r2SCAN run on LiNb8O10 (No. 141) finished: volume-specific absorption cross-section σ_abs/V of a small sphere in H₂O (400–700 nm) = 8.5 μm²/μm³, volume-specific absorption cross-section σ_abs/V of a small sphere in H₂O (700–1350 nm) = 8.8 μm²/μm³
r2SCAN run on IrSn2Sr (No. 63) finished: volume-specific absorption cross-section σ_abs/V of a small sphere in H₂O (400–700 nm) = 18 μm²/μm³, volume-specific absorption cross-section σ_abs/V of a small sphere in H₂O (700–1350 nm) = 8.2 μm²/μm³
r2SCAN run on InNiTb (No. 189) finished: volume-specific absorption cross-section σ_abs/V of a small sphere in H₂O (400–700 nm) = 15 μm²/μm³, volume-specific absorption cross-section σ_abs/V of a small sphere in H₂O (700–1350 nm) = 6.2 μm²/μm³
r2SCAN run on Ni2PtZn (No. 123) finished: volume-specific absorption cross-section σ_abs/V of a small sphere in H₂O (400–700 nm) = 16 μm²/μm³, volume-specific absorption cross-section σ_abs/V of a small sphere in H₂O (700–1350 nm) = 3.9 μm²/μm³
r2SCAN+rVV10 run on Te7Y4 (No. 111) finished: volume-specific absorption cross-section σ_abs/V of a small sphere in H₂O (400–700 nm) = 6.3 μm²/μm³, volume-specific absorption cross-section σ_abs/V of a small sphere in H₂O (700–1350 nm) = 13 μm²/μm³
r2SCAN run on alpha-AlB4Tm finished: volume-specific absorption cross-section σ_abs/V of a small sphere in H₂O (400–700 nm) = 17 μm²/μm³, volume-specific absorption cross-section σ_abs/V of a small sphere in H₂O (700–1350 nm) = 6.3 μm²/μm³
r2SCAN+rVV10 run on Ca4RhCuZn2 (P-6m2) finished: volume-specific absorption cross-section σ_abs/V of a small sphere in H₂O (400–700 nm) = 38 μm²/μm³, volume-specific absorption cross-section σ_abs/V of a small sphere in H₂O (700–1350 nm) = 8.0 μm²/μm³
r2SCAN run on Al2BaPt (No. 166) finished: volume-specific absorption cross-section σ_abs/V of a small sphere in H₂O (400–700 nm) = 30 μm²/μm³, volume-specific absorption cross-section σ_abs/V of a small sphere in H₂O (700–1350 nm) = 6.8 μm²/μm³
r2SCAN run on TiZn2Sn (P4/mmm) finished: volume-specific absorption cross-section σ_abs/V of a small sphere in H₂O (400–700 nm) = 11 μm²/μm³, volume-specific absorption cross-section σ_abs/V of a small sphere in H₂O (700–1350 nm) = 5.4 μm²/μm³
r2SCAN run on AgCaGa6 (No. 123) finished: volume-specific absorption cross-section σ_abs/V of a small sphere in H₂O (400–700 nm) = 11 μm²/μm³, volume-specific absorption cross-section σ_abs/V of a small sphere in H₂O (700–1350 nm) = 4.2 μm²/μm³
r2SCAN run on AgBa6In5 (No. 65) finished: volume-specific absorption cross-section σ_abs/V of a small sphere in H₂O (400–700 nm) = 32 μm²/μm³, volume-specific absorption cross-section σ_abs/V of a small sphere in H₂O (700–1350 nm) = 6.9 μm²/μm³
r2SCAN run on AgZn2GaAl (P21/m) finished: volume-specific absorption cross-section σ_abs/V of a small sphere in H₂O (400–700 nm) = 8.2 μm²/μm³, volume-specific absorption cross-section σ_abs/V of a small sphere in H₂O (700–1350 nm) = 3.0 μm²/μm³
r2SCAN run on La2Ir4Sn3Sb (P-4m2) finished: volume-specific absorption cross-section σ_abs/V of a small sphere in H₂O (400–700 nm) = 18 μm²/μm³, volume-specific absorption cross-section σ_abs/V of a small sphere in H₂O (700–1350 nm) = 6.0 μm²/μm³
r2SCAN run on AuGe4Pt2 (No. 166) finished: volume-specific absorption cross-section σ_abs/V of a small sphere in H₂O (400–700 nm) = 13 μm²/μm³, volume-specific absorption cross-section σ_abs/V of a small sphere in H₂O (700–1350 nm) = 3.8 μm²/μm³
r2SCAN run on Ag2Ba2Mg (No. 127) finished: volume-specific absorption cross-section σ_abs/V of a small sphere in H₂O (400–700 nm) = 35 μm²/μm³, volume-specific absorption cross-section σ_abs/V of a small sphere in H₂O (700–1350 nm) = 7.4 μm²/μm³
r2SCAN run on Co4ScZr (No. 216) finished: volume-specific absorption cross-section σ_abs/V of a small sphere in H₂O (400–700 nm) = 12 μm²/μm³, volume-specific absorption cross-section σ_abs/V of a small sphere in H₂O (700–1350 nm) = 3.6 μm²/μm³
r2SCAN run on Cu15ZnAl4 (P4/mmm) finished: volume-specific absorption cross-section σ_abs/V of a small sphere in H₂O (400–700 nm) = 25 μm²/μm³, volume-specific absorption cross-section σ_abs/V of a small sphere in H₂O (700–1350 nm) = 0.76 μm²/μm³
r2SCAN run on Al2CaGe2Li2 (No. 166) finished: volume-specific absorption cross-section σ_abs/V of a small sphere in H₂O (400–700 nm) = 7.1 μm²/μm³, volume-specific absorption cross-section σ_abs/V of a small sphere in H₂O (700–1350 nm) = 2.3 μm²/μm³
r2SCAN run on In2MgSr2 (No. 12) finished: volume-specific absorption cross-section σ_abs/V of a small sphere in H₂O (400–700 nm) = 24 μm²/μm³, volume-specific absorption cross-section σ_abs/V of a small sphere in H₂O (700–1350 nm) = 6.5 μm²/μm³
r2SCAN run on Hf6Ni7Ga16 (Fm-3m) finished: volume-specific absorption cross-section σ_abs/V of a small sphere in H₂O (400–700 nm) = 13 μm²/μm³, volume-specific absorption cross-section σ_abs/V of a small sphere in H₂O (700–1350 nm) = 3.9 μm²/μm³
r2SCAN run on Ca2IrZn7 (No. 115) finished: volume-specific absorption cross-section σ_abs/V of a small sphere in H₂O (400–700 nm) = 23 μm²/μm³, volume-specific absorption cross-section σ_abs/V of a small sphere in H₂O (700–1350 nm) = 2.7 μm²/μm³
r2SCAN run on PtSc6Zn5 (No. 65) finished: volume-specific absorption cross-section σ_abs/V of a small sphere in H₂O (400–700 nm) = 20 μm²/μm³, volume-specific absorption cross-section σ_abs/V of a small sphere in H₂O (700–1350 nm) = 7.4 μm²/μm³
r2SCAN run on LaIr2Zn4 (P42/mnm) finished: volume-specific absorption cross-section σ_abs/V of a small sphere in H₂O (400–700 nm) = 14 μm²/μm³, volume-specific absorption cross-section σ_abs/V of a small sphere in H₂O (700–1350 nm) = 4.6 μm²/μm³
r2SCAN run on GeMg2Ru (No. 194) finished: volume-specific absorption cross-section σ_abs/V of a small sphere in H₂O (400–700 nm) = 22 μm²/μm³, volume-specific absorption cross-section σ_abs/V of a small sphere in H₂O (700–1350 nm) = 7.0 μm²/μm³